rhombohedral SrTaN2 in R-3m by HISS → calculated electronic band gap 0.00 eV
cubic Lu2MgSe4 in Fd-3m, at 600 K by r2SCAN+rVV10 → 50% quantile of the κL-weighted phonon frequency distribution for a 100 nm grain size 39 cm⁻¹, 90% quantile of the κL-weighted phonon frequency distribution for a 100 nm grain size 103 cm⁻¹
orthorhombic ordered Mg0.75Hg0.25O in Cmmm, chlorine-for-oxygen substitution, site 4i at 0 0.24 0, in equilibrium with the phases into which the crystal would decompose by r2SCAN with HSE06 band edges → defect formation enthalpy with the Fermi energy at midgap 2.77 eV
tetragonal NiAg3 in P4/mmm by OFR2 → DOS near EF (about ±0.2 eV) 0.612 states/eV per atom, average vF 4.610 10⁵ m/s
orthorhombic ZnNiTiO(PO4)2 in Pnma by r2SCAN+U → Ni magnetic moment 1.71 μB
orthorhombic CaAg3Ga2 in Cmmm by DFT-r2SCAN → plasma energy 5.99 eV, root mean square (RMS) electron velocity on the Fermi surface 8.77 ×10⁵ m/s, ρ0 × λ 13.2 ×10⁻¹⁶ Ω m², lowest plasma frequency ωp 5.07 eV, highest plasma frequency ωp in any direction 6.44 eV, ρλ along the most favorable axis 11.2 ×10⁻¹⁶ Ω m²
Sb2SSeTe in C2/m, sheet, 3 layers by MACE-MPA-0+D3(BJ) (machine-learned potential) → energy of cleavage 0.36 J/m²
monoclinic Tl3Cr2HfSe6 in C2/m by DFT-r2SCAN → plasma energy 1.73 eV, root mean square (RMS) electron velocity on the Fermi surface 3.76 ×10⁵ m/s, ρ0 × λ 67.2 ×10⁻¹⁶ Ω m², lowest plasma frequency ωp 1.29 eV, highest plasma frequency ωp in any direction 1.92 eV, ρλ along the most favorable axis 56.8 ×10⁻¹⁶ Ω m²
hexagonal BeWN2 in P63mc by DFT-r2SCAN → crystallographic density Dx 10.35 g cm⁻³, formation energy ΔEcp relative to the most competing phases -92 meV/atom, E_coh per atom 6.25 eV atom⁻¹
orthorhombic BaSr3SbBr5 in Imm2 by DFT-HSE06 → calculated direct band gap 2.108 eV
cubic NbRuRhGa in F-43m by DFT-r2SCAN → unscreened Drude plasma frequency ħω_p 2.92 eV, position of the lowest plasmon resonance 15.54 eV, percentage of solar radiation absorbed by an opaque slab 49 %, VLT (10 nm film) 17 %, average interband dielectric loss factor ε″ over the 800–2500 nm band 19
monoclinic Ba3O2(PO4) in Cm by DFT-r2SCAN → average electron effective mass 11.00 m_e
orthorhombic Cu2CdSnTe4 in Aem2 by r2SCAN+SOC (remark: doubtful: it includes the strain energy of another functional's geometry) → formation energy from the elements -0.21 eV atom⁻¹
chalcopyrite MgSnAs2 in I-42d by DFT-r2SCAN → ordinary index of refraction no (E ⊥ c) 3.069, refractive index nc (E ∥ c) 3.188
titanite-type CaAlSiO4F, at 300 K by DFT-r2SCAN → median mean free path of heat-carrying phonons 18 nm, v_median of heat-carrying phonons 4.1 km/s, median lifetime of heat-carrying phonons 3.6 ps
tetragonal Ti5Ga3 in I4/mcm by DFT-r2SCAN → bulk modulus B0 124 GPa
hexagonal V4CP2 in P-62m by DFT-r2SCAN → density of states at the Fermi energy 0.69 per eV per atom
inverse spinel MgIn2O4 in P4122 by DFT-r2SCAN → pressure derivative of the band gap 29.6 meV/GPa, calculated dE_g/d ln V -4.60 eV, calculated direct-gap volume deformation potential aV -4.51 eV, bulk modulus −V(∂P/∂V) 156 GPa
monoclinic Li2CuF5 in C2/c by DFT-r2SCAN → electron DOS effective mass 17 m_e, Nc at 300 K 1.7e+21 per cm³, energy difference from the first conduction band to the next with the same spin 0.00 eV, mh* 25 m_e, mh* (DOS) 16 m_e, hole effective density of states (Nv) at 300 K 1.6e+21 per cm³
rhombohedral InGa4Al2N7 in R3m by DFT-r2SCAN → V/N 11.7 A^3/atom
tetragonal Zr2VIn in P4/mmm, on the lattice of Zr2TaIn by DFT-HSE06 → DOS near EF (about ±0.2 eV) 0.365 states/eV per atom, degree of spin polarisation around EF -48.28 %, largest local magnetic moment (spin contribution) 2.411 μB
trigonal AgMnIrO6 in P-31c by DFT-r2SCAN → product of resistivity and electron mean free path along the least favourable axis 46.5 ×10⁻¹⁶ Ω m², transport spin polarisation -71 %
hexagonal ErCuPb in P63mc by DFT-r2SCAN → modulus of elasticity in shear 52.5 GPa, elastic modulus 129 GPa, Poisson's ratio (μ) 0.23, crystallographic density Dx 11.1 g cm⁻³, bulk modulus −V(∂P/∂V) 78.9 GPa, universal anisotropy index A^U 0.15
hexagonal Hf3FeAl3Si2 in P-62m by DFT-r2SCAN → partial DOS of Hf 5d states at EF per eV and Hf atom 0.94, partial DOS of Fe 3d states at EF per eV and Fe atom 0.89, partial DOS of Al 3p states at EF per eV and Al atom 0.17, partial DOS of Si 3p states at EF per eV and Si atom 0.094